First-principles data

According to r2SCAN, a dilute Bi solute in Cu in Fm-3m (remark: it replaces Cu) has a heat of solution from its element of 2.02 eV, a heat of solution at saturation of 2.02 eV, a change of volume of 16.2 Å³ per solute atom and a strongest binding with a neighbouring vacancy of 0.62 eV.
According to r2SCAN, an isolated P impurity in Ru2Si2Th in I4/mmm (remark: it replaces Si; with a chemical potential of -1.94 eV for the replaced atom) has a heat of solution from its element of -2.52 eV.
According to r2SCAN, an isolated Sn impurity in AlCNb2 MAX phase in P6_3/mmc (remark: it replaces Al; with a chemical potential of -0.49 eV for the replaced atom) has a heat of solution from its element of -0.15 eV.
According to r2SCAN, a dilute Al solute in Y2Ir2O7 in Fd-3m (remark: it replaces Ir; with a chemical potential of -0.79 eV for the replaced atom) has a heat of solution from its element of -6.36 eV.
According to r2SCAN, a dilute Pd solute in β1-Cu3Al in Fm-3m (remark: it replaces Cu; with a chemical potential of -0.06 eV for the replaced atom) has a heat of solution from its element of -0.92 eV.
At the r2SCAN level, an isolated Al impurity in Cr in Im-3m (remark: it replaces Cr) shows a heat of solution from its element of -0.53 eV, a heat of solution at saturation of -0.06 eV and a change of volume of 2.1 Å³ per solute atom.
According to r2SCAN, an isolated Cu impurity in Mn6ScSn6 in P6/mmm (remark: it replaces Mn; with a chemical potential of -0.1 eV for the replaced atom) has a heat of solution from its element of 0.27 eV.